We ran r²SCAN on Al₃Rh₂FeZr₂Hf (Amm2) and found that its electrons per atom (filled shells, Hf 5d) is 3.0, its band centre from the Fermi level (filled shells, Hf 5d) is -2.61 eV, its electrons per atom (filled shells, Zr 4d) is 3.0, its band centre from the Fermi level (filled shells, Zr 4d) is -2.43 eV, its electrons per atom (filled shells, Fe 3d) is 6.9 and its band centre from the Fermi level (filled shells, Fe 3d) is -2.06 eV.

We ran r²SCAN+rVV10 on the strontium tin antimonide SrSnSb (Cmcm) and found that its interband ε2 (3 eV) is 16 and its interband ε2 (5 eV) is 5.9.

We ran r²SCAN+rVV10 on a-HfO₂-Ta₂O₅ (molar ratio 93.6:6.4) (remark: a learned potential made the glass) and found that its density is 9.312 g/cm³, its Young's modulus is 145 GPa, its mean coordination of the cations is 6.41, its mean bond length is 2.095 Å and its formation energy is -3.63 eV/atom.

We ran r²SCAN on the strontium copper ruthenium oxide SrCu₃Ru₄O₁₂ (Im-3) and found that its largest atomic moment is 0.95 μB, its magnetisation is 0.28 T and its size of the spin polarisation at Fermi level is 100 %.

When the lithium lead phosphide LiPbP (R-3m) is calculated with r²SCAN+rVV10, the calculated band gap is 0.26 eV.

We ran r²SCAN on the lithium yttrium plutonium selenide Li₄Y₃PuSe₈ (R-3m) and found that its hole mass (in the ab plane) is 5.1 m_e.

When the lithium gallium titanium oxide LiGaTiO₄ (Imma) is calculated with r²SCANh, of the electrons alone, at long wavelengths, the birefringence is 0.196 and the refractive index is 2.072.

When a H interstitial defect (Hᵢ) in lead iridium telluride Pb₃Ir₂Te₃ (R-3) is calculated with r²SCAN+rVV10, against HSE06's band edges, the defect's donor level, below the conduction-band bottom is 0.09 eV, the defect's acceptor level, above the valence-band top is 0.44 eV, the defect's deepest level, from the nearer band edge is 0.09 eV and the formation energy of interstitial H⁺ at the valence-band top is 1.03 eV.

We ran r²SCAN on Zr5In2C3H2 (P3m1) and found that its bulk modulus is 137 GPa.

We ran PBEsol on Pt₂ZnGa₂ intermetallic (P-3m1) and found that its formation energy is -0.57 eV per atom.

When AlAsSiSe (P3m1) is calculated with AFQMC, the cohesive energy is 3.970 eV/atom.

When Ni8CuB2 (C2/m) is calculated with r²SCAN, the mean Bader charge (Ni) is 0.06 e, the mean Bader charge (Cu) is -0.01 e and the mean Bader charge (B) is -0.23 e.

We ran r²SCAN on the calcium platinum indium germanide Ca₂Pt₂InGe₃ (Cm) and found that its states at Fermi level with spin-orbit coupling is 0.35 per eV per atom.

We ran r²SCAN on the potassium zinc scandium sulfide KZnScS₃ (Cmcm) and found that its hole mass (along a) is 0.32 m_e, its hole mass (along c) is 1.5 m_e and its hole mass (along b) is 6.4 m_e.

We ran r²SCAN on Sc₂C₃N₆ (R32) and found that its volume is 13.7 Å³ per atom.

When Rh3Si4 (Pnma) is calculated with r²SCAN, the nearest neighbours (Rh–Si) is 2.32 Å.

When Zr3CN2 (C2/c) is calculated with r²SCAN, the elastic constant (C46) is 23.0 GPa.

We ran r²SCAN on Be₃PN (R3c) and found that its density is 2.65 g/cm³ and its cohesive energy is 4.32 eV/atom.

When Ti6O (P-31m) (+2% uniaxial strain along [11-20], other dimensions held) is calculated with PBEsol, the lowest optical phonon at the zone centre (negative if imaginary) is 143.5 cm⁻¹.

We ran r²SCAN+U on BaCu3Rh4O12 (Im-3) and found that its magnetisation is 0.39 T and its spin polarisation at Fermi level is -85 %.

We ran HSE06 on the scandium iridium oxide Sc₃IrO₆ (R-3) (biaxial ε∥ = -0.5%, (0001) plane) and found that its calculated band gap is 3.87 eV.

When ordered AlP₀.₁₂₅As₀.₆₂₅Sb₀.₂₅ (R3m) (biaxial ε∥ = +0.5%, (11-20) plane) is calculated with PBEsol (remark: doubtful), the mean electron effective mass is 0.34 electron masses.

We ran Ziman's formula (on r²SCAN's electron-phonon coupling, with PBEsol's spin-orbit correction) on the zirconium tungsten nitride Zr₄WN₄ (I4/m) and found that its rise of the phonon-limited resistivity with temperature at 300 K in r2SCAN, with any correction for spin-orbit coupling is 0.413 % per K.

We ran PET-MAD-S 1.6 (machine-learned potential) on HgTlGaSnBr4 (Cm) and found that its volume is 32.6 Å³ per atom.